DFT results

vdW-DF-cx predicts that B1 DyAs has a unit-cell volume (8 atoms) of 189.6 Å³ and a volume per atom of 23.70 Å³.
DFT-PBEsol predicts that monoclinic LiLuF4 (P2/c) has a unit-cell volume of 135.7 Å³ and a number of formula units Z of 2.